Computed values

PBEsol+DMFT gives rhombohedral LiRu₂Mn in R-3m (under 6 GPa) a γ_el of 20.104 mJ/(mol K²). r2SCAN predicts that PdPtSb in Pnma has an energy above the hull (EAH) of 82 meV atom⁻¹, an atomization energy per atom of 4.44 eV per atom, a total DOS at the Fermi energy of 0.47 per eV per atom, an unrenormalised electronic heat capacity coefficient of 3.30 mJ/(mol K²), a calculated density of 12.77 g/cc and a ΔE_f with SOC of -0.297 eV per atom.